mercury zinc telluride (Hg2ZnTe3) in Cc, no. 9 by r2SCAN -> net magnetic moment 0.00 μB per formula unit
scandium hafnium tin carbide (Sc4Hf4SnC6) in P2/m, no. 10 by PBEsol -> total magnetic moment per formula unit 0.00 μB